DFT results

At the r2SCAN level, GaNbO3 [#14] shows a volume of the unit cell of 244.8 Å³, a number of atoms in the cell of 20 and a volume per atom of 12.24 Å³.
At the r2SCAN level, NZn [#216] shows a volume of the unit cell (Z = 4) of 93.23 Å³ and a volume per atom of 11.65 Å³.